Simulation summary

La21Fe8C12Bi7 (Fm-3m), (100) slab, a half layer of C termination above La5Bi5
functional: r²SCAN
E_vac − EF: 3.10 eV

Pb3Ga10GeO20 (C2/m)
functional: r2SCAN shifted to the HSE06 gap
long-wavelength limit of the optical refractive index n∞: 1.93
optical permittivity ε_opt: 3.73
refractive index at 589 nm: 1.98
static electronic birefringence: 0.018
birefringence value (Δn) at λ = 589 nm: 0.018
constringence: 30

Ag2B2Se3S (C2)
functional: r²SCAN
heat capacity per unit mass at constant volume and 298 K: 0.336 kJ/(kg K)

ScTi3N4 (R-3m), double counting: following, bands: r2scan, kelvin: 600
functional: r2SCAN+DMFT at 600 K
minimum of the magnetic-ion character at the VBM and at the CBM (DMFT, 0 if gapless or if the gap is set by a wide band): 0.00 %

Li3Mn3VS8 (R-3m)
functional: HSE
theoretical Eg: 0.00 eV

InAlSnF6 (Cm)
functional: HSE
optical permittivity ε_opt: 2.98
real part of the refractive index: 1.73
Δn: 0.068
below-gap reflectance: 0.071
αel: 12.8 Å³ per formula unit

Bi2MgS4 (C2/m)
functional: r²SCAN
Pugh ratio (K/G): 2.41
longitudinal sound velocity vL: 3.03 km s⁻¹
sound velocity vT (shear mode): 1.56 km s⁻¹
vm: 1.75 km s⁻¹
TD: 180 K
minimum lattice thermal conductivity κ_min: 0.41 W/m·K

CaPt2Zn3 (P6/mmm)
functional: r²SCAN
avg. Bader charge (Ca): 1.42 e
avg. Bader charge (Pt): -1.08 e
avg. Bader charge (Zn): 0.25 e